DFT results

Crystal & Symmetry & System & Method & Remark & Result \\
\hline
RbAgO(110) on a c-BN(110) substrate & - & - & r²SCAN+rVV10 with HSE06 band edges & - & valence band lineup (RbAgO measured from BN) 2.83 eV; conduction band lineup (RbAgO measured from BN) -0.0764 eV \\
cubic ordered In$_{0.875}$Ga$_{0.125}$P & No. 216 & oxygen on the phosphorus site ($\mathrm{O_{P}}$), 16e site at (0.88, 0.88, 0.88), most favorable growth conditions for the defect & r²SCAN+rVV10 with HSE06 band edges & - & formation energy at the VBM for charge state +1 0.54 eV; formation energy at the VBM for charge state 0 1.67 eV \\
hexagonal Zr$_4$BiSbP$_2$ & No. 187 & - & r2SCAN & - & stiffness matrix element C$_{11}$ 180 GPa; stiffness matrix element C$_{12}$ 72.5 GPa; stiffness matrix element C$_{13}$ 87.6 GPa; stiffness matrix element C$_{33}$ 198 GPa; stiffness matrix element C$_{44}$ 106 GPa \\
Sn3Se4 & Pbam & - & r²SCAN+rVV10 & - & volume per atom 29 Å³ per atom \\
orthorhombic MnRh$_2$As & No. 71 & - & r2SCAN & - & unscreened Drude plasma energy 4.77 eV; smallest principal value of unscreened ħω_p 3.66 eV; energy of the lowest plasmon mode 20.02 eV; solar energy absorption of an opaque layer 46 %; visible transmittance T$_{vis}$ at a film thickness of 10 nm 23 %; spectral width of the indefinite-permittivity range 0.00 eV \\
W4Al3 & I4/mmm & - & PBEsol & - & elastic stiffness c33 329.9 GPa; elastic stiffness c44 120.8 GPa; Poisson's ratio (Hill) 0.278; polycrystalline P-wave velocity 5.333 km/s; polycrystalline transverse sound velocity 2.957 km/s; θ$_D$ from the mean sound velocity 395.4 K \\
orthorhombic Co$_2$AuZn$_3$ & No. 65 & - & r2SCAN & - & magnitude of the Co spin magnetic moment with spin-orbit coupling 1.65 μ_B; net spin magnetic moment including spin–orbit interaction 3.05 μB per formula unit \\
triclinic ZnGa$_2$Te$_3$S & No. 1 & - & r²SCAN+rVV10 & - & mean Bader charge on zinc atoms 0.67 e; mean Bader charge on gallium atoms 0.84 e; mean Bader charge on tellurium atoms -0.48 e; mean Bader charge on sulfur atoms -0.90 e \\
Ni$_3$Sn$_4$(001)/Na(100) junction & - & - & r²SCAN+rVV10 & - & work of separation (WoS) 0.97 J m-2; smallest cross-interface atomic separation 2.69 Å; work function difference (Ni$_3$Sn$_4$ minus Na) 1.79 eV \\
orthorhombic Ti$_3$Co$_3$RhAl & No. 20 & - & PBEsol & - & volume per atom 13 Å³ per atom \\
ferroelectric orthorhombic hafnia & - & strontium on the hafnium site neighboring silicon on the hafnium site ($\mathrm{Sr_{Hf}}$–$\mathrm{Si_{Hf}}$) & HSE06 & some electrons of Si_Hf–Sr_Hf(-4) may be the host's own & metastable E(3-/4-) - E$_{VBM}$ 5.28 eV; metastable E$_{CBM}$ - E(3-/4-) 0.81 eV \\
orthorhombic BaCuGa$_2$Si & No. 44 & - & r2SCAN & - & imaginary dielectric function ε$_2$ (interband only) at 3 eV 15; imaginary dielectric function ε$_2$ (interband only) at 5 eV 8.2 \\
GaAl4P5 & I-4 & -0.5% biaxial strain in the (110) plane & PBEsol & - & E$_{strained}$ − E$_{unstrained}$ 0.493 meV atom⁻¹; average in-plane normal stress (+ tensile, − compressive) -0.777 GPa \\
La3NiGe2 & Pnma & - & PBEsol+DMFT at 600 K with a fixed double counting, paramagnetic & - & DMFT gap in the paramagnetic phase 0.0 eV; DMFT mass renormalization 1.04; DMFT-calculated electronic heat capacity coefficient per f.u. 16.2 mJ/(mol K²); largest unscreened (instantaneous) local moment along one axis within DMFT 1.02 μ_B; maximum single-axis long-lived local moment of the paramagnetic phase from DMFT 0.05 μ_B \\
monoclinic Ba$_2$Cu$_2$Cd$_2$S$_5$ & No. 12 & for T = 300 K & r2SCAN & - & median mean free path of heat carriers 14 nm; median phonon group velocity (heat-carrying modes) 1.8 km/s; thermal-conductivity-weighted median phonon lifetime 7.7 ps \\
orthorhombic Ca$_3$GeO$_4$Cl$_2$ & No. 62 & - & r2SCAN & - & average on-site force constant of Ca 113 N/m; average on-site force constant of Ge 599 N/m; average on-site force constant of O 219 N/m; average on-site force constant of Cl 55 N/m \\
cubic ordered GaAs$_{0.75}$P$_{0.25}$ & No. 215 & - & r2SCAN & signs depend on the cell's orientation & linear electrooptic coefficient r41 (ionic term) -0.81 pm/V \\
YRhZn11 & C2/m & - & r2SCAN & - & mean Bader charge on yttrium atoms 1.66 e; mean Bader charge on rhodium atoms -0.95 e; mean Bader charge on zinc atoms -0.06 e \\
BaNiSn2Ge & I4mm & on the lattice of SrNiSn2Ge & HSE06 & - & calculated E$_g$ 0.0 eV \\
AlN & P42/mnm & Be on Al's site & r²SCAN with HSE06 band edges & further charges may be stable & free-to-bound emission linewidth at 300 K (electron capture in charge state 0) 0.67 eV \\
Mn2CrNpO8 & Cmm2 & - & r²SCAN+U & - & density of states effective mass for electrons 17 mₑ; effective DOS N$_c$ (T = 300 K) 1.7e+21 cm^-3; gap to the next-higher conduction band in the same spin channel 0.10 eV; hole effective mass 4.0 mₑ; density-of-states mass m$_d$* for holes 7.7 mₑ; N$_v$ at 300 K 5.4e+20 cm^-3 \\
trigonal Pd$_2$AgSn$_2$ & No. 164 & - & PBEsol & - & heat of formation -0.4 eV atom⁻¹ \\
cubic Ca$_3$FeScSi$_3$O$_{12}$ & No. 206 & - & r²SCAN+U & - & slope of E$_g$ versus pressure 14.7 meV/GPa; calculated change in band gap per unit volumetric strain -2.20 eV; calculated volume deformation potential of the minimum direct band gap -2.21 eV; logarithmic derivative of the magnetic moment with respect to volume 0.00; inverse volume compressibility 149 GPa \\
Fe3Co2 & R-3m & - & r2SCAN & - & on-site magnetic moment m_Co 1.99 μ_B \\
chalcopyrite silver aluminium sulfide & No. 122 & lead on the aluminum site ($\mathrm{Pb_{Al}}$), sublattice concentration 1/8 & PBEsol & - & substitutional energy 3.0 eV \\
Li4Ca(BO3)2 & Pnnm & - & r2SCAN & - & vibrational contribution to the free energy at 50 K 94 meV atom⁻¹; vibrational contribution to the free energy at 100 K 93 meV atom⁻¹; vibrational contribution to the free energy at 200 K 87 meV atom⁻¹; vibrational contribution to the free energy at 298 K 76 meV atom⁻¹; vibrational contribution to the free energy at 600 K 9 meV atom⁻¹; vibrational contribution to the free energy at 1000 K -131 meV atom⁻¹ \\
tetragonal Rb$_2$KMn$_2$F$_7$ & No. 139 & - & r²SCAN+U & - & heat of formation -3.0 eV atom⁻¹ \\
monoclinic La$_3$Fe$_2$O$_{10}$ & No. 12 & - & r²SCAN+U & - & stiffness matrix element C$_{44}$ 44.1 GPa; stiffness matrix element C$_{55}$ 79.4 GPa; stiffness matrix element C$_{66}$ 50.1 GPa; stiffness matrix element C$_{15}$ -12.3 GPa; stiffness matrix element C$_{25}$ -2.1 GPa; stiffness matrix element C$_{35}$ 20.2 GPa \\
CaCuMg30O32 & P4/mmm & at 600 K & r2SCAN & - & median mean free path of heat carriers 100 nm; median phonon group velocity (heat-carrying modes) 6.1 km/s; thermal-conductivity-weighted median phonon lifetime 18 ps \\
orthorhombic LaPd$_2$Pt$_2$Ag & No. 44 & - & PBEsol & without LO-TO splitting & highest Γ-point phonon frequency 267 1/cm \\
Y2Pt3CuGa4 & P-4m2 & - & r2SCAN & - & yttrium electric field gradient (V$_{zz}$) 5.22 ×10²¹ V/m²; asymmetry parameter η of the Y EFG tensor 0.10; copper electric field gradient (V$_{zz}$) 2.21 ×10²¹ V/m²; asymmetry parameter η of the Cu EFG tensor 0.00; abs(C$_Q$) for Cu 11.8 MHz; highest zero-field quadrupole resonance frequency of the Cu nuclei 5.88 MHz \\
monoclinic GeC$_2$O$_4$ & No. 15 & - & r²SCAN+rVV10 & - & heat of formation -1.2 eV atom⁻¹ \\